DFT results

## Sr<sub>2</sub>Fe<sub>3</sub>O<sub>3</sub>Se<sub>2</sub> (space group Pbam, No. 55), absolute temperature 600 K
DFT (r2SCAN) results
intragrain lattice thermal conductivity along a for a grain size of 100 nm: 1.1 W m-1 K-1
intragranular κ<sub>lat</sub> along the b axis (grain size 100 nm): 0.72 W m-1 K-1
lattice thermal conductivity along the c axis within a single 100 nm grain: 1.8 W m-1 K-1

## Y2RuPtZn (space group Imm2)
PBEsol+DMFT results
largest persistent d-electron local moment in the paramagnet: 0.064 μB
instantaneous d-shell moment (maximum over sites): 1.440 μB
quasiparticle mass renormalization: 1.062

## tetragonal tin difluoride
DFT (r2SCAN) results
% change in a per 1% change in cell volume: 0.25
percentage change in lattice constant c for a volume change of 1%: 0.50

## VSnSb (vanadium tin antimonide) (space group Fmmm, No. 69)
DFT (r2SCAN) results
DOS at E<sub>F</sub> with SOC: 0.34 per eV per atom

## Tl3RuCl7 (space group Cm), 99Ru Mössbauer spectrum
r²SCAN+rVV10 results
δ<sub>IS</sub> (Ru, rel. to Ru metal): -0.44 mm/s
Ru quadrupole coupling constant: 1.39 mm/s
zz component of the Ru electric-field-gradient tensor in its principal axis system: 18.0 ×10²¹ V/m²
Ru quadrupolar asymmetry parameter η<sub>Q</sub>: 0.36

## La2ScPt4Sn3 (space group P-4m2)
DFT (r2SCAN) results
formation energy per atom: -1.05 eV/atom

## Zr2Co3CuAl2 (space group P3m1)
DFT (r2SCAN) results
zz component of the Cu electric-field-gradient tensor in its principal axis system: -2.51 ×10²¹ V/m²
Cu quadrupolar asymmetry parameter η<sub>Q</sub>: 0.15
size of the Cu NMR quadrupolar coupling C<sub>Q</sub>: 13.3 MHz
Cu NQR frequency ν<sub>NQR</sub> (highest line): 6.69 MHz

## MnSiO<sub>3</sub> (manganese(II) metasilicate) (space group C2/c, No. 15)
GW (G₀W₀@r²SCAN) results
computed VBM–CBM gap: 4.93 eV

## Hf<sub>22.5</sub>Mg<sub>16.3</sub>O<sub>61.2</sub> glass
DFT (r2SCAN) results
remark: a learned potential made the glass
total dielectric constant (electronic + ionic): 15.893

## Cu<sub>2</sub>CrTe<sub>4</sub> (copper chromium telluride) (space group I-42m, No. 121)
DFT (r2SCAN) results
⟨μ<sub>spin</sub>(Cr)⟩ within atomic spheres: 2.31 μB

## YOsGeSi (space group P2<sub>1</sub>/m, No. 11)
DFT (r2SCAN) results
CIE 1976 lightness: 70
CIE 1976 a* coordinate: 1
color parameter b*: -3
chroma in the CIE L*a*b* colour space: 3

## CaCo<sub>2</sub>O<sub>4</sub> (calcium cobalt oxide) (space group I4<sub>1</sub>/a, No. 88)
r²SCAN+U shifted to the HSE06 gap results
zero-frequency electronic refractive index: 2.34
high-frequency dielectric constant: 5.50
index of refraction at 589 nm: 2.51
zero-frequency electronic birefringence Δn(0): 0.385
Δn at 589 nm: 0.492
ν<sub>d</sub>: 9.8